First-principles data

Task: estimate the r2SCAN result for the PdTi (110) surface in P4/mmm (d_slab = 21.7 Å).
Answer: work function 4.1 eV